{"formula": "Hf2TiRh3", "sg": "P-3m1", "xc": "r²SCAN", "spectral position of the reflectivity minimum [nm]": 560, "reflectivity at the bottom of the spectral dip [%]": 32}
{"formula": "RuO2(110) grown on Pd(100)", "xc": "r²SCAN+rVV10", "work of separation (WoS) [J/m²]": 2.05, "shortest nearest-neighbor distance across the interface [Å]": 1.93, "work function of RuO2 minus that of Pd [eV]": 0.313}
{"formula": "CsErZnSe3", "sg": "Cmcm", "xc": "r²SCAN+rVV10", "vibrational free energy at 50 K [meV/atom]": 21, "vibrational free energy at 100 K [meV/atom]": 15, "vibrational free energy at 200 K [meV/atom]": -12, "vibrational free energy at 298 K [meV/atom]": -50, "vibrational free energy at 600 K [meV/atom]": -212, "vibrational free energy at 1000 K [meV/atom]": -486}
{"formula": "Rb2Li2PaTe4", "sg": "C2/m", "xc": "r²SCAN+rVV10", "energy above hull (E_hull) [meV/atom]": 0.0, "crystal binding energy relative to isolated atoms [eV/atom]": 3.68, "mass density [g/cm3]": 5.08, "DFT+SOC formation energy [eV/atom]": -1.254}
{"formula": "SrCuIn2Ge", "sg": "I4mm", "xc": "HSE06", "formation energy from the elements [eV/atom]": -0.38}
{"formula": "pyrite-type ruthenium disulfide", "case": "(110) facet, S-terminated, with Ru2S2 beneath, from the bulk band edges", "xc": "HSE06", "surface ionization potential (IP) [eV]": 6.10}
{"formula": "Ni3AuZn2", "sg": "P4/mmm", "xc": "r²SCAN", "Ni 3d PDOS per atom integrated over occupied states": 9.0, "nickel 3d band centre (filled states only, Fermi level at zero) [eV]": -1.55, "Au 5d PDOS per atom integrated over occupied states": 9.7, "gold 5d band centre (filled states only, Fermi level at zero) [eV]": -4.73, "Zn 3d PDOS per atom integrated over occupied states": 10, "zinc 3d band centre (filled states only, Fermi level at zero) [eV]": -7.38}
{"formula": "KAcCoO4", "sg": "P21/m", "xc": "r²SCAN+U shifted to the HSE06 gap", "photon energy at which the direct absorption coefficient reaches 1 μm⁻¹ [eV]": 3.18, "calculated E_onset − Eg [eV]": 0.01, "photon energy at which the direct absorption coefficient reaches 10 μm⁻¹ [eV]": 3.57, "direct-transition absorption coefficient α(589 nm) [per μm]": 0.00, "ideal solar cell efficiency for a 0.5 μm thick absorber with direct absorption only [%]": 2.8}
{"formula": "Sn5C4Ge", "sg": "Cm", "xc": "r²SCAN", "lowest zone-centre optic mode frequency (negative when imaginary) [cm-1]": 55.73}
{"formula": "Tl2BeBr4", "sg": "P21/m", "xc": "r²SCAN+rVV10", "average Tl Bader charge [e]": 0.71, "average Be Bader charge [e]": 1.68, "average Br Bader charge [e]": -0.78}
{"formula": "Mg4Rh3Ag", "sg": "I4/mmm", "xc": "r²SCAN", "DOS at the Fermi level [per eV per atom]": 0.29}
{"formula": "Sm2NiPtO6", "sg": "P21/c", "xc": "r²SCAN+U", "remark": "4f moments left out; the magnetic order is undecided", "maximum local moment m_max [μB]": 1.66, "saturation magnetic polarisation Js [T]": 0.00, "energy advantage of parallel spin alignment over the best alternative arrangement [meV per magnetic atom]": 0.0}
{"formula": "Y4AuSe2S", "sg": "P2/m", "xc": "r²SCAN", "C46 [GPa]": 18.5}
{"formula": "NpF3 (neptunium trifluoride)", "sg": "P63/m", "xc": "HSEsol", "magnetization M [μB per atom]": 1.00}
{"formula": "Ag2PbGeO4", "sg": "P-6m2", "case": "on the lattice of Ag2PbSnO4", "xc": "r²SCAN", "avg. NN distance rNN [Å]": 2.109, "⟨d⟩ from the Ge site to its 2 NNs [Å]": 1.743}
{"formula": "GeC7", "sg": "P-43m", "xc": "LAK", "remark": "doubtful: it includes the strain energy of another functional's geometry", "alloy formation energy referenced to the Fd-3m phases of germanium and carbon [meV/atom]": 773.3}
{"formula": "NaInZrBr6", "sg": "P-31c", "xc": "r²SCAN+rVV10 shifted to the HSE06 gap", "calculated E_onset − Eg [eV]": 0.35, "photon energy at which the direct absorption coefficient reaches 10 μm⁻¹ [eV]": 2.72, "direct-transition absorption coefficient α(589 nm) [per μm]": 0.00, "ideal solar cell efficiency for a 0.5 μm thick absorber with direct absorption only [%]": 10.7}
{"formula": "TaMoMn4", "sg": "F-43m", "xc": "r²SCAN", "remark": "With all its spins parallel, the crystal lies 110 meV per spin above this order in r2SCAN, which is far less than in the model. So its spins don't follow the model, and none of these values can be relied on", "mean Mn spin magnetic moment including the spin polarization it induces [μB]": 2.73}
{"formula": "Au5InGe", "sg": "P4/mmm", "case": "neutral In vacancy, 28-atom cell, from the pure elements", "xc": "HSE06", "remark": "doubtful: it includes the strain energy of another functional's geometry", "formation energy [eV]": 1.21}
{"formula": "Co15O28", "sg": "P-1", "xc": "r²SCAN+U", "nearest-neighbour bond length d(Co–O) [Å]": 1.83}
{"formula": "SrGa2Se4 (strontium selenogallate)", "sg": "Cccm", "xc": "r²SCAN+rVV10 and r²SCAN", "electron Fröhlich parameter αe": 0.982, "electron polaron binding energy [meV]": 25, "electron polaron mass [m₀]": 0.42, "mean energy of the longitudinal polar phonons [meV]": 25}
{"formula": "BaMg2InGa", "sg": "I4mm", "case": "neutral point defect Ba_Mg, 25-atom cell", "xc": "PBEsol", "density of states N(E) averaged over approximately EF ± 0.4 eV [states/eV per atom]": 0.531}
{"formula": "B2NP", "sg": "R3m", "xc": "PBEsol", "lowest zone-centre optic mode frequency (negative when imaginary) [cm-1]": 190.9}
{"formula": "Ca2ZrO4", "sg": "Pbam", "case": "point defect Li_Ca, in the growth that favours it most", "xc": "r²SCAN with HSE06 band edges", "remark": "further charges may be stable", "ΔHf (EF = E_VBM + Eg/2) [eV]": 0.19}
{"formula": "NbRuB2", "sg": "Pmc21", "case": "(010) facet", "xc": "PBEsol", "WF [eV]": 4.90}
{"formula": "BiGeTe3", "sg": "R-3", "case": "(0001) facet", "xc": "r²SCAN+rVV10", "surface ionization potential (IP) [eV]": 5.24}
{"formula": "AgCd2GaSe4", "sg": "I-42m", "xc": "LDA", "formation energy from the elements [eV/atom]": -0.47}
{"formula": "a-HfO2–Al2O3–ZrO2 (80.9 mol% HfO2, 6.4 mol% Al2O3, 12.8 mol% ZrO2)", "xc": "r²SCAN+rVV10", "remark": "a learned potential made the glass", "harmonic vibrational heat capacity per unit mass at 500 K [J g⁻¹ K⁻¹]": 0.359, "harmonic vibrational heat capacity per unit mass at 600 K [J g⁻¹ K⁻¹]": 0.372}
{"formula": "defect chalcopyrite cadmium indium selenide", "sg": "I-4", "case": "(101) facet", "xc": "r²SCAN+rVV10", "remark": "may be polar", "γ_surf [J/m²]": 0.57}
{"formula": "GaMoO4F", "sg": "P4/nmm", "case": "p-type carriers", "xc": "HSE06 + SOC", "absolute Seebeck coefficient S(T = 900 K) at doping level N = 1e+18 cm⁻³ [uV/K]": 771, "absolute Seebeck coefficient S(T = 900 K) at doping level N = 1e+19 cm⁻³ [uV/K]": 573, "absolute Seebeck coefficient S(T = 900 K) at doping level N = 1e+20 cm⁻³ [uV/K]": 376, "absolute Seebeck coefficient S(T = 900 K) at doping level N = 1e+21 cm⁻³ [uV/K]": 193}
{"formula": "Pr2Fe2O3Se2", "sg": "I4/mmm", "xc": "r²SCAN", "maximum atomic-sphere spin moment excluding 4f moments [μB]": 3.20, "ΔE (lowest non-altermagnetic order minus lowest altermagnetic order) [meV per magnetic atom]": -39}
{"formula": "GeAs4Te7", "sg": "P-3m1", "xc": "r²SCAN+rVV10", "calculated band gap [eV]": 0.32}